First-principles data

r2SCAN gives Cm2(CN2)NCl (space group Cmmm) a calculated minimum direct band gap of 1.87 eV.
r2SCAN gives NaCl-type LaN a calculated minimum direct band gap of 0.20 eV.
HSE06 predicts that Ca4NH5 (space group Immm) has a calculated minimum direct band gap of 2.49 eV and a calculated band gap with SOC of 2.44 eV.
HSE06 gives LiRhO2 (space group Fd-3m) a calculated minimum direct band gap of 3.37 eV and a calculated band gap with SOC of 3.37 eV.